formula & symmetry & theory & result \\
\hline
VCoSi & #216 & r2SCAN & unit cell volume (Z = 4) 155.8 Å³ \\
Sc6GaZn & #38 & r2SCAN & unit cell volume (16 atoms) 338.0 Å³ \\